Calculated properties

We ran r2SCAN meta-GGA on FeTa3S6 (P6322) and found that its enthalpy of formation is -1.16 eV atom⁻¹.
We ran r²SCAN with HSE06's shift on Ge34Te35Se31 glass (at.%) (remark: a learned potential made the glass) and found that its real part of the refractive index at 1550 nm is 3.423.
When orthorhombic CaSc2Cu4Si4 (Immm, #71) is calculated with r2SCAN meta-GGA, the interband part of Im ε(ω) at a photon energy of 0.5 eV is 25, the interband part of Im ε(ω) at a photon energy of 0.75 eV is 19, the interband part of Im ε(ω) at a photon energy of 1 eV is 15, the interband part of Im ε(ω) at a photon energy of 1.25 eV is 14, the interband part of Im ε(ω) at a photon energy of 1.5 eV is 16 and the interband part of Im ε(ω) at a photon energy of 2 eV is 18.
We ran r²SCAN with HSE06 band edges on V(S) in olivine-type magnesium thioaluminate (8d: 0.16, 0.5, 0.24) (remark: further charges may be stable) and found that its transition level ε(+2/0) measured from the VBM is 2.37 eV, its transition level ε(+2/0) measured down from the CBM is 1.69 eV, its transition level ε(0/−1) measured from the VBM is 3.88 eV and its transition level ε(0/−1) measured down from the CBM is 0.19 eV.